DFT results

[linear response in r²SCAN] ScC (Pmmn): EPC constant λ calculated with r2SCAN = 0.56